Computed values

## RuCu2O2F4 [C2/m, No. 12]
GGA-PBEsol results
mean distance between the Cu site and its first-shell neighbors: 1.772 angstrom